- Y₃Pt₈Zn (R3m, no. 160): r2SCAN cell volume V (hexagonal axes) 657.7 Å³, number of formula units Z 3
- ZrTi₄NbN₆ (P3m1, no. 156): HSE12 cell volume V 118.5 Å³, number of atoms in the cell 12
- Ho₃Fe₄Ge₄ (Immm, no. 71): r2SCAN cell volume V 383.2 Å³, number of formula units Z 2
- FrCdCl₃ (Pm3̄m, no. 221): HSE06 cell volume V 149.7 Å³, number of formula units Z 1
- Bi₂SbGaS₆ (R3m, no. 160): HSE06+D3(BJ) cell volume V (hexagonal axes, Z = 3) 675.7 Å³
- TlPdF₃ (Pm3̄m, no. 221): r2SCAN cell volume V (5 atoms) 81.50 Å³
- NaZn2GaO4 (I-42m): r2SCAN cell volume V 196.8 Å³, number of atoms in the cell 16, volume per atom 12.30 Å³
- GaAlN₂ (Pna2₁, no. 33): PET-OMAD-S (machine-learned potential) cell volume V 174.7 Å³, number of atoms in the cell 16
- CsLa(NH₂)₄ (Cc, no. 9): r2SCAN cell volume V 756.0 Å³, number of atoms in the cell 56
- orthorhombic BaF2 (Pnma): PBE0 cell volume V 217.4 Å³, number of formula units Z 4
- Ti2Ir3Ga (P4/mmm): HSE06 cell volume V 87.56 Å³, number of atoms in the cell 6
- RuCu (Pm3̄m, no. 221): PBEsol cell volume V (2 atoms) 25.04 Å³